Simulation summary

ordered Mg0.75Zn0.25S0.25Te0.75 [R3m] by r²SCAN -> volume of the conventional unit cell (hexagonal axes) 707.4 Å³, number of atoms in the cell 24, volume per atom 29.48 Å³
Sc2CuAl3 [R-3m] by r²SCAN -> volume of the unit cell (hexagonal axes) 306.7 Å³, number of atoms in the cell 18
Fe2Pt3Mn [C2/m] by r²SCAN (remark: not the ground state) -> unit cell volume 171.2 Å³, number of atoms in the cell 12
As2Se3 [C2/m] by PBE+D3(BJ) -> cell volume 455.8 Å³, number of atoms in the cell 20
LiPd7 [Fm-3m] by r²SCAN -> conventional cell volume (32 atoms) 467.5 Å³, volume per atom 14.61 Å³
Mg2CdZnS4 [I-42m] by GGA-PBEsol -> conventional cell volume 354.4 Å³, number of formula units Z 2
tetragonal CrB [I41/amd] by GGA-PBEsol -> unit-cell volume (16 atoms) 130.1 Å³
Os2AlB2 [I4/mmm] by GGA-PBE -> cell volume (Z = 2) 110.7 Å³
Ti2N2Se [Cmc21] by GGA-PBEsol -> volume of the conventional unit cell (Z = 4) 364.1 Å³
YAlO3 [R-3c] by RPBE -> conventional cell volume (hexagonal axes, 30 atoms) 318.0 Å³
PtTe [P42/mmc] by GGA-PBEsol -> unit-cell volume (Z = 2) 104.5 Å³
CaCd2P2 [P-3m1] by PET-MAD-S 1.6 (machine-learned potential) -> conventional cell volume 112.2 Å³, number of atoms in the cell 5
YCuOS [Pmm2] by GGA-PBE -> unit-cell volume 69.80 Å³, number of atoms in the cell 4
WBe22 [Fd-3m] by r²SCAN -> cell volume V (184 atoms) 1542 Å³, volume per atom 8.380 Å³
rock salt LaP [Fm-3m] by LAK -> unit cell volume 230.0 Å³, number of atoms in the cell 8
Cd5S2Se2Te [Imm2] by LDA -> unit cell volume 546.7 Å³, number of formula units Z 2
MnFe3 [C2/m] by LDA -> unit cell volume 77.90 Å³, number of formula units Z 2, volume per atom 9.737 Å³
ZrAlGa2 [P4/mmm] by r²SCAN -> volume of the conventional unit cell 67.97 Å³, number of formula units Z 1
NaCl-type LuSe by r²SCAN -> unit cell volume (8 atoms) 176.2 Å³, volume per atom 22.03 Å³
HfZr2 [I4/mmm] by vdW-DF2 -> volume of the conventional unit cell 144.9 Å³, number of atoms in the cell 6
Sc2Ni3Sn2 [R3m] by r²SCAN -> conventional cell volume (hexagonal axes) 351.1 Å³, number of formula units Z 3
In4PAs2Sb [Cm] by GFN1-xTB (tight binding) -> cell volume V 454.4 Å³, number of formula units Z 2
Li2SnPbSe3 [Cm] by TPSS -> unit cell volume (Z = 2) 351.0 Å³
Ba2IrCuS6 [I4/m] by GGA-PBEsol -> unit-cell volume (20 atoms) 438.4 Å³
CuGeAsS [R3m] by r2SCANh -> conventional cell volume (hexagonal axes, Z = 3) 239.8 Å³, volume per atom 19.98 Å³
Pt2GeSi [Pmc21] by PET-OMat-S (machine-learned potential) -> volume of the unit cell 128.7 Å³, number of formula units Z 2, volume per atom 16.09 Å³
Sc2Au5Al [P4/mmm] by r²SCAN -> unit cell volume 143.8 Å³, number of formula units Z 1
corundum-type V2O3 [R-3c] by PET-OMat-S (machine-learned potential) (remark: doubtful: it relaxed to a cell whose proportions differ from the given one's by over 8%) -> unit-cell volume (hexagonal axes) 321.8 Å³, number of atoms in the cell 30
SrPtH2 [R-3m] by HSE06 -> unit cell volume (hexagonal axes, Z = 3) 203.6 Å³, volume per atom 16.97 Å³
SrCuSb [P63/mmc] by GGA-PBE -> unit cell volume (Z = 2) 159.7 Å³
CaSiS3 [Pm-3m] by WC -> cell volume 95.49 Å³, number of atoms in the cell 5
ordered Hf0.5Zr0.5Br1.5Cl2.5 [P1] by PBE+D3(BJ) -> unit cell volume 294.6 Å³, number of atoms in the cell 10